With HSEsol, we obtain for MgTeO4 [I-4] a cell volume (12 atoms) of 267.1 Å³.